SrTaO2 [C2/m] by OFR2 -> unit cell volume 105.0 Å³, number of formula units Z 2